Simulation summary

Na3Sc3RuO8 (R-3m, #166) / r²SCAN / unit cell volume (hexagonal axes) 549.9 Å³ / number of formula units Z 3